Computed values

At the r2SCAN+rVV10 level, MnRhPt2 [P4/mmm] shows a cell volume V (4 atoms) of 57.48 Å³. At the DFT-r2SCAN level, SnSb3 [R-3m, #166] shows a cell volume V (hexagonal axes, Z = 6) of 736.3 Å³. According to r2SCAN+U, Ra2NiWO6 [Fm-3m, #225] has a cell volume V of 553.6 Å³ and a number of formula units Z of 4. At the rev-vdW-DF2 level, PbO [Fm-3m] shows a cell volume V (Z = 4) of 142.5 Å³ and a volume per atom of 17.81 Å³. At the DFT-PBE level, SrRu2As2 [I4/mmm, #139] shows a cell volume V of 200.9 Å³ and a number of atoms in the cell of 10. According to DFT-PBEsol, TaCo2NiSi5 [P3m1, #156] has a cell volume V (Z = 1) of 120.4 Å³ and a volume per atom of 13.37 Å³. According to DFT-r2SCAN, Sc3Pd4Al2 [P-3m1] has a cell volume V (Z = 1) of 149.9 Å³. At the DFT-r2SCAN level, VCr2Cu [P4/nmm, #129] shows a cell volume V (Z = 2) of 102.6 Å³. According to MACE-MPA-0 (machine-learned potential), SnSiN2O [Cc, #9] has a cell volume V of 307.7 Å³ and a number of atoms in the cell of 20. At the PBE+D3(BJ) level, 2H-indium monoarsenide shows a cell volume V (4 atoms) of 116.0 Å³. At the HISS level, CaPdCu4 [F-43m, #216] shows a cell volume V (Z = 4) of 360.3 Å³. At the TM level, AuCu4Sb [F-43m] shows a cell volume V (Z = 4) of 334.3 Å³. At the r2SCAN+rVV10 level, Zn2SnO4 [P4122] shows a cell volume V of 321.7 Å³ and a number of formula units Z of 4. According to DFT-r2SCAN, Nd2MgPtO6 [P21/c, #14] has a cell volume V (20 atoms) of 243.8 Å³. According to DFT (LDA), Ga6PAs3Sb2 [Cm, #8] has a cell volume V (Z = 2) of 485.6 Å³. According to DFT-r2SCAN, Sc4ZrSe [C2/c] has a cell volume V of 582.7 Å³, a number of formula units Z of 4 and a volume per atom of 24.28 Å³.